Calculated properties

Sb2STe2 (space group C2/m)
functional: r2SCAN+D4
volume of the conventional unit cell (10 atoms): 300.5 Å³

W3MoS8 (space group Imm2)
functional: PBE+D3(BJ)
volume of the conventional unit cell (24 atoms): 417.1 Å³